Computed values

Formula; Space group; Method; Result
SrMg2Cu2; C2/m; r²SCAN; "EFG tensor eigenvalue Vzz for Sr -4.87 ×10²¹ V/m²; EFG asymmetry parameter η at the Sr site 0.85; magnitude of CQ(Sr) 35.9 MHz; highest ν_NQR(Sr) 5.63 MHz; EFG tensor eigenvalue Vzz for Mg -1.22 ×10²¹ V/m²; EFG asymmetry parameter η at the Mg site 0.06"
Y2Pt4Al3Si; P-4m2; r²SCAN; "EFG tensor eigenvalue Vzz for Y 5.21 ×10²¹ V/m²; EFG asymmetry parameter η at the Y site 0.37; EFG asymmetry parameter η at the Si site 0.00"
BaYAuSe2S; Cmcm, No. 63; r2SCAN+rVV10; "EFG tensor eigenvalue Vzz for Se 18.0 ×10²¹ V/m²; EFG asymmetry parameter η at the Se site 0.09; EFG tensor eigenvalue Vzz for S -6.14 ×10²¹ V/m²; EFG asymmetry parameter η at the S site 0.85; magnitude of CQ(S) 10.3 MHz; highest ν_NQR(S) 5.74 MHz"
LaGdO2Br2; P4mm, No. 99; r2SCAN+rVV10; "EFG tensor eigenvalue Vzz for La 7.69 ×10²¹ V/m²; EFG asymmetry parameter η at the La site 0.00; magnitude of CQ(La) 38.3 MHz; highest ν_NQR(La) 8.21 MHz; EFG tensor eigenvalue Vzz for Gd 18.8 ×10²¹ V/m²; EFG asymmetry parameter η at the Gd site 0.00"
Tl3Mn2CrS6; C2/m; r²SCAN; "EFG tensor eigenvalue Vzz for Mn 0.82 ×10²¹ V/m²; EFG asymmetry parameter η at the Mn site 0.18; magnitude of CQ(Mn) 6.52 MHz; highest ν_NQR(Mn) 1.94 MHz; EFG tensor eigenvalue Vzz for Cr 0.60 ×10²¹ V/m²; EFG asymmetry parameter η at the Cr site 0.02"
C3H9BF3P; P2_1/m, No. 11; r2SCAN+rVV10; "EFG tensor eigenvalue Vzz for B -0.28 ×10²¹ V/m²; EFG asymmetry parameter η at the B site 0.42; magnitude of CQ(B) 0.278 MHz; highest ν_NQR(B) 0.143 MHz; EFG tensor eigenvalue Vzz for P -6.36 ×10²¹ V/m²; EFG asymmetry parameter η at the P site 0.01"
C17H16OS; P-1, No. 2; r2SCAN+rVV10; "EFG tensor eigenvalue Vzz for O -18.5 ×10²¹ V/m²; EFG asymmetry parameter η at the O site 0.33; magnitude of CQ(O) 11.5 MHz; highest ν_NQR(O) 3.37 MHz; EFG tensor eigenvalue Vzz for S -26.6 ×10²¹ V/m²; EFG asymmetry parameter η at the S site 0.56"
La7Pt2Ag; P4/mbm, No. 127; r²SCAN; EFG tensor eigenvalue Vzz for Ag 3.03 ×10²¹ V/m²
Y3Mg3IrPdCu; P-6, No. 174; r²SCAN; "EFG tensor eigenvalue Vzz for Pd 5.93 ×10²¹ V/m²; EFG asymmetry parameter η at the Pd site 0.00; magnitude of CQ(Pd) 94.6 MHz; highest ν_NQR(Pd) 28.4 MHz; EFG tensor eigenvalue Vzz for Cu 0.97 ×10²¹ V/m²; EFG asymmetry parameter η at the Cu site 0.00"
RbSrBiCl6; P-31c, No. 163; r2SCAN+rVV10; "EFG tensor eigenvalue Vzz for Rb 0.83 ×10²¹ V/m²; EFG asymmetry parameter η at the Rb site 0.00; magnitude of CQ(Rb) 2.69 MHz; highest ν_NQR(Rb) 1.34 MHz; EFG tensor eigenvalue Vzz for Sr 2.11 ×10²¹ V/m²; EFG asymmetry parameter η at the Sr site 0.00"
Fe5Rh2Pd2; C2/m, No. 12; r²SCAN; "EFG tensor eigenvalue Vzz for Rh -1.86 ×10²¹ V/m²; EFG asymmetry parameter η at the Rh site 0.90; EFG tensor eigenvalue Vzz for Pd -2.50 ×10²¹ V/m²; EFG asymmetry parameter η at the Pd site 0.23; magnitude of CQ(Pd) 39.9 MHz; highest ν_NQR(Pd) 11.9 MHz"
SrLaAuS3; Cmcm; r²SCAN; "EFG tensor eigenvalue Vzz for Sr -3.02 ×10²¹ V/m²; EFG asymmetry parameter η at the Sr site 0.64; magnitude of CQ(Sr) 22.3 MHz; highest ν_NQR(Sr) 3.59 MHz; EFG tensor eigenvalue Vzz for La 2.64 ×10²¹ V/m²; EFG asymmetry parameter η at the La site 0.72"
Na3Ca2TaO6; Fddd; r²SCAN; "EFG tensor eigenvalue Vzz for Ca 2.95 ×10²¹ V/m²; EFG asymmetry parameter η at the Ca site 0.16; magnitude of CQ(Ca) 2.91 MHz; highest ν_NQR(Ca) 0.623 MHz; EFG tensor eigenvalue Vzz for Ta -3.73 ×10²¹ V/m²; EFG asymmetry parameter η at the Ta site 0.71"
InMo2O7F; P2/c, No. 13; r²SCAN; "EFG tensor eigenvalue Vzz for In 1.93 ×10²¹ V/m²; EFG asymmetry parameter η at the In site 0.50; magnitude of CQ(In) 36.1 MHz; highest ν_NQR(In) 5.89 MHz; EFG tensor eigenvalue Vzz for Mo -10.3 ×10²¹ V/m²; EFG asymmetry parameter η at the Mo site 0.94"
USiAsO; Pmmn, No. 59; r²SCAN; "EFG tensor eigenvalue Vzz for O 0.64 ×10²¹ V/m²; EFG asymmetry parameter η at the O site 0.99; magnitude of CQ(O) 0.399 MHz; highest ν_NQR(O) 0.106 MHz"
Ca3LaP3; P213; r²SCAN; "EFG tensor eigenvalue Vzz for La -5.17 ×10²¹ V/m²; EFG asymmetry parameter η at the La site 0.00; magnitude of CQ(La) 25.7 MHz; highest ν_NQR(La) 5.52 MHz; EFG tensor eigenvalue Vzz for P 2.71 ×10²¹ V/m²; EFG asymmetry parameter η at the P site 0.77"